| Formula | Symmetry | System | Theory | Remark | Result |
|---|---|---|---|---|---|
| Ca2La2PdPt2 | C2/m | - | r2SCAN meta-GGA | - | interband ε2 (0.5 eV) 56; interband ε2 (0.75 eV) 42; interband ε2 (1 eV) 32; interband ε2 (1.25 eV) 19; interband ε2 (1.5 eV) 15; interband ε2 (2 eV) 10 |
| GaLi | Fd-3m, cubic | - | r²SCAN+SOC | The undoped crystal's own electrons and holes change the coefficient by 10 μV/K or more up to 10²⁰ per cm³ at 300 K, up to 10²⁰ at 600 K and up to 10²⁰ at 900 K, and the second set's often at heavier doping and lower temperature too. Those values, of which some even have their sign reversed, hang on the overlap, and on giving electrons and holes the same relaxation time. r2SCAN can close a real gap. HSE06 gives these bands no gap | undoped conductivity over relaxation time (300 K) 88 ×10¹⁸ per Ω m s; undoped conductivity over relaxation time (600 K) 100 ×10¹⁸ per Ω m s; undoped conductivity over relaxation time (900 K) 120 ×10¹⁸ per Ω m s |
| TiAlCa2O5 | Ima2, orthorhombic | - | r2SCAN meta-GGA | the magnetic order is undecided | net moment 0.11 μB per atom |
| TaThLa2O6Cl3 | Pm, monoclinic | - | r2SCAN meta-GGA | - | electrons per atom (filled shells, Th 5f) 0.6; band centre from the valence band top (filled shells, Th 5f) -1.77 eV; electrons per atom (filled shells, Ta 5d) 2.3; band centre from the valence band top (filled shells, Ta 5d) -3.48 eV; electrons per atom (filled shells, O 2p) 4.8; band centre from the valence band top (filled shells, O 2p) -1.98 eV |
| ordered Mg0.5Cd0.25Zn0.25O | R3m, rhombohedral | - | MACE-MPA-0 (machine-learned potential) | - | volume 10.7 Å³ per atom |
| Ca2SnS4 | Pnma | holes | HSE06+SOC | - | Seebeck coefficient at 300 K (doping 1e+18 per cm³) 528 μV/K; Seebeck coefficient at 300 K (doping 1e+19 per cm³) 335 μV/K; Seebeck coefficient at 300 K (doping 1e+20 per cm³) 172 μV/K; Seebeck coefficient at 300 K (doping 1e+21 per cm³) 61 μV/K |
| Ga2Cu2Sr | I4/mmm, tetragonal | - | r2SCAN meta-GGA | - | resistivity times mean free path along worst axis 18.1 ×10⁻¹⁶ Ω m² |
| Bi3NiCo2La9 | P-3m1, trigonal | - | r2SCAN meta-GGA | doubtful: the cells may differ in a second way, such as a distortion that only some of them made, so their differences needn't come from the stated change | density of states within about 0.4 eV of the Fermi level 0.927 states/eV per atom |
| B2Te3 | Imm2, orthorhombic | - | r²SCAN+rVV10 | - | net moment 0.00 μB per atom |
| C28H18N4O8Zn2 | P-1 | - | r²SCAN+rVV10 shifted to the HSE06 gap | - | onset of direct absorption at 1 per μm 4.04 eV; theoretical onset above band gap 0.01 eV; onset of direct absorption at 10 per μm 4.53 eV; direct absorption at 589 nm 0.00 per μm; efficiency of an ideal solar cell 0.5 μm thick by direct absorption 0.0 % |
| Ag3V2 | I4/mmm, tetragonal | - | r2SCAN meta-GGA | - | volume 15.6 Å³ per atom |
| Mg2C | Fm-3m | (111) surface, 18.8 Å film | WC | - | surface ionization energy 3.04 eV |
| SrGe3Se4 | Pm, monoclinic | - | r²SCAN+rVV10 | - | electron density of states mass 0.53 m_e; effective density of conduction states at 300 K 9.7e+18 per cm³; distance to the next conduction band 0.52 eV; hole mass 0.56 m_e; hole density of states mass 0.60 m_e; effective density of valence states at 300 K 1.2e+19 per cm³ |
| Fe2MnTaC | P4/mmm, tetragonal | - | r²SCAN+SOC | - | orbital moments (spins along c, Fe) 0.032 μB; orbital moments (spins along a, Ta) -0.009 μB; orbital moments (spins along a, Fe) 0.055 μB |
| MgZnSe2 | Pna21 | - | r²SCAN+rVV10 | - | bulk modulus 58 GPa |
| hexagonal BiRb3 | - | - | r²SCAN+rVV10 | - | elastic constant (C11) 21.1 GPa; elastic constant (C12) 9.5 GPa; elastic constant (C13) 3.3 GPa; elastic constant (C33) 23.6 GPa; elastic constant (C44) 3.7 GPa |
| YAlBr6 | P-1 | - | r²SCAN+U ΔSCF, scaled to measurement | - | estimated energy of Ce³⁺'s lowest 4f-5d absorption 3.42 eV |
| full-Heusler AlFeCo2 | - | Ru substituting for Co, doped with 6.25% ruthenium | HSE06 hybrid DFT | doubtful: the cells may be in different spin or electronic states, so their differences needn't come from the stated change | density of states within about 0.4 eV of the Fermi level 0.318 states/eV per atom; spin polarisation near the Fermi level -11.85 %; net spin moment of the cell 44.13 μB; largest spin moment on one atom 3.256 μB |
| CaAs2P | P-1 | (100) surface | r2SCAN meta-GGA | - | surface ionization energy 3.44 eV |
| HgBaNaAs | F-43m, cubic | - | PET-OMAD-S (machine-learned potential) | - | lowest optical phonon at the zone centre (negative if imaginary) 55.60 cm⁻¹ |
| Mo3ZrHf2N6 | P-62m, hexagonal | - | r2SCAN meta-GGA | - | density of states within about 0.4 eV of the Fermi level 0.259 states/eV per atom |
| akimotoite (MgSiO3) | R-3, rhombohedral | (10-11) face, terminated by O over Si | r2SCAN meta-GGA | - | filled surface states above valence top 0.73 eV; empty surface states below conduction bottom 1.05 eV; tensile surface stress averaged over directions -0.2 N/m |
| AlGa2Pt4La | R-3m, rhombohedral | - | r2SCAN meta-GGA | - | electrons per atom (filled shells, Ga 4s) 1.1; band centre from the Fermi level (filled shells, Ga 4s) -7.37 eV; electrons per atom (filled shells, Ga 4p) 2.2; band centre from the Fermi level (filled shells, Ga 4p) -3.94 eV; electrons per atom (filled shells, Al 3p) 2.1; band centre from the Fermi level (filled shells, Al 3p) -5.36 eV |
| ordered In0.25Al0.75P0.25As0.75 | Pmm2, orthorhombic | - | GW (G0W0@HSE06) | - | theoretical band gap 2.15 eV |
| Zn2AuZr3 | P4mm, tetragonal | - | PBEsol+SOC | doubtful: it includes the strain energy of another functional's geometry | energy of formation -0.31 eV per atom |
| AuI | P-3m1, trigonal | - | HSE06+D3 | - | lowest optical phonon at the zone centre (negative if imaginary) -42.67 cm⁻¹ |
| InSBr | P3m1 | - | r²SCAN+rVV10 | - | energy above hull 0.0 meV/atom; cohesive energy 3.28 eV/atom; density 4.81 g/cm³ |
| InSb2Se | R3m, rhombohedral | - | r²SCAN+rVV10 | - | interband ε2 (0.5 eV) 0.55; interband ε2 (0.75 eV) 1.5; interband ε2 (1 eV) 12; interband ε2 (1.25 eV) 19; interband ε2 (1.5 eV) 14; interband ε2 (2 eV) 23 |
| MgI2O6 | P21, monoclinic | - | r2SCAN meta-GGA | - | vibrational free energy (50 K) 66 meV/atom; vibrational free energy (100 K) 64 meV/atom; vibrational free energy (200 K) 53 meV/atom; vibrational free energy (298 K) 34 meV/atom; vibrational free energy (600 K) -61 meV/atom; vibrational free energy (1000 K) -241 meV/atom |
| SnGeO4 | I41md | Ho on Sn's site | r²SCAN with HSE06 band edges | further charges may be stable | zero phonon line (electron capture at charge 0) 2.22 eV; relaxation energy (electron capture at charge 0) 1.09 eV; mean phonon energy (electron capture at charge 0) 55 meV; lower bound on the Huang Rhys factor (electron capture at charge 0) 19.8; classical barrier to nonradiative capture (electron capture at charge 0) 0.29 eV; emission peak if radiative (electron capture at charge 0) 1.13 eV |
| R-3c AlF3(0001) on R3m MoS2(0001) | - | - | r²SCAN+rVV10 with HSE06 band edges | - | valence offset (film less substrate) -8.76 eV; conduction offset (film less substrate) 0.58 eV |
| Rh | - | (001)-oriented slab, roughly 9 Å in thickness, outermost Rh sites occupied by Ni | DFT (PBEsol) | - | theoretical band gap 0.00 eV |